compound & space group & theory & result \\
\hline
CaV(CO$_3$)$_2$ & R$\bar{3}$ & r2SCAN+U & C15 -7.7 GPa \\
Zr2CBi & P63/mmc & r2SCAN & C11 186 GPa; C12 117 GPa; C13 84.2 GPa; C33 207 GPa; C44 78.3 GPa \\
strontium aluminum germanide Sr$_3$Al$_2$Ge$_3$ & Cmcm & r2SCAN & C11 73.6 GPa; C12 36.7 GPa; C13 19.9 GPa; C22 49.7 GPa; C23 17.8 GPa; C33 121 GPa \\
RbNa$_2$BO$_3$ & Pmmn & r2SCAN & C11 147 GPa; C12 29.7 GPa; C13 8.1 GPa; C22 87.5 GPa; C23 36.0 GPa; C33 110 GPa \\
Sc6C2OS3 & C2/m & r2SCAN & C11 257 GPa; C12 71.9 GPa; C13 73.0 GPa; C22 259 GPa; C23 73.2 GPa; C33 250 GPa \\
Au-Zn-Al compound Au$_5$Zn$_2$Al$_2$ & C2/m & r2SCAN & C46 -17.0 GPa \\
CoTeO4 & P21/c & r2SCAN+U & C11 234 GPa; C12 104 GPa; C13 119 GPa; C22 206 GPa; C23 126 GPa; C33 342 GPa \\
BaMg7Al5 & Imm2 & r2SCAN & C44 29.8 GPa; C55 32.0 GPa; C66 28.8 GPa \\
titanium tantalum molybdenum oxide TiTaMoO$_6$ & P$\bar{3}$1c & r2SCAN+U & C11 389 GPa; C12 170 GPa; C13 131 GPa; C33 216 GPa; C44 115 GPa; C15 27.0 GPa \\
Mn-Au-Bi compound MnAu$_5$Bi & P4/mmm & r2SCAN & C11 125 GPa; C12 97.4 GPa; C13 94.3 GPa; C33 139 GPa; C44 25.5 GPa; C66 35.0 GPa \\
Zr6N5 & C2/m & r2SCAN & C11 384 GPa; C12 141 GPa; C13 154 GPa; C22 385 GPa; C23 151 GPa; C33 377 GPa \\
In4Te3Se & P2/c & r2SCAN+rVV10 & C46 4.3 GPa \\